Computed values

When ordered ZrMo1.5W0.5O8 (#1) ((001) biaxial strain, ε = -0.5%) is calculated with HSE06, the calculated direct band gap is 4.473 eV.
When Ba4SbAsO (#63) is calculated with r2SCAN+rVV10 shifted to the HSE06 gap, the calculated offset of the absorption onset above the band gap is 0.03 eV, the direct absorption onset at α = 10 μm⁻¹ is 2.21 eV, the direct-transition absorption coefficient α(589 nm) is 8.7 per μm and the maximum theoretical PV efficiency for a 0.5-micrometer-thick absorber (direct absorption only) is 31.5 %.